Computed values

Formula; Theory; Remark; Cahill-Pohl lower limit to the thermal conductivity at 300 K [W/m-K]; κ_min (Cahill-Pohl, high-T limit) [W/m-K]; Longitudinal sound velocity [km s⁻¹]; Transverse sound velocity vt [km s⁻¹]
Sn0.73Zr0.27O2 glass; r2SCAN+rVV10; a learned potential made the glass; 0.98; 1.1; 5.43; 2.84
amorphous In₂O₃–GeO₂ (90.5 mol% In₂O₃, 9.5 mol% GeO₂); r2SCAN+rVV10; a learned potential made the glass; 0.88; 0.97; 4.93; 2.44
amorphous Ga30Ge14As6Te50; r2SCAN+rVV10; "a learned potential made the glass; its conductivities tend to be high"; 0.32; 0.33; 2.75; 1.56
Ge0.15As0.34Se0.51 glass; r2SCAN+rVV10; "a learned potential made the glass; its conductivities tend to be high"; 0.28; 0.29; 2.32; 1.27